Calculated properties

* zirconium thallium carbide MAX phase: r2SCAN meta-GGA principal EFG component Vzz at the C site 0.17 ×10²¹ V/m², asymmetry parameter η of the C EFG tensor 0.00
* Sr2GeI6 (No. 166): optPBE-vdW me* 0.42 m_0
* AlCr4B6 MAB phase: r2SCAN meta-GGA (remark: without LO-TO splitting) top zone-centre optical mode 954 cm⁻¹
* Np4Sc4O11 (No. 6): r2SCAN meta-GGA E_form -3.5 eV/atom
* BeZnGe2N4(110) surface (No. 82), terminated by N over BeGe and, on the other side, terminated by ZnGeN2 over N: r2SCAN meta-GGA average surface energy 2.06 J m-2, occupied surface-state energy referenced to the valence band top 0.28 eV, unoccupied surface-state position below the conduction band edge 0.42 eV, mean tensile surface stress τ (in-plane average) -0.2 N/m
* Y6BaSi3B6O24F2 (No. 156), p-type conduction: r²SCAN with spin–orbit coupling (remark: The holes are so heavy that they may hop rather than move in bands, which the calculation assumes) thermoelectric power at 900 K and a carrier density of 1e+18 cm⁻³ 875 μV/K, thermoelectric power at 900 K and a carrier density of 1e+19 cm⁻³ 676 μV/K, thermoelectric power at 900 K and a carrier density of 1e+20 cm⁻³ 478 μV/K, thermoelectric power at 900 K and a carrier density of 1e+21 cm⁻³ 278 μV/K
* CuNiAs2 (No. 164): GAM average volume per atom 16 Å³ per atom
* L10 IrV, -0.5% (100) biaxial strain: DFT (PBEsol) (remark: without LO-TO splitting) top zone-centre optical mode 251 cm⁻¹
* amorphous In8Se72Te20: r²SCAN with HSE06's shift (remark: a learned potential made the glass) optical constant n at 1550 nm 3.331
* Pt8Ti2Si (No. 71): r2SCAN meta-GGA interband ε2 at 3 eV 26, interband ε2 at 5 eV 8.4
* Ga2Cr5Ti (No. 115): r2SCAN meta-GGA min. optical phonon freq. at Γ (imag. as negative) 116.0 cm⁻¹
* Ga2Ru4CrSc (No. 123): r2SCAN meta-GGA E_form -0.3 eV/atom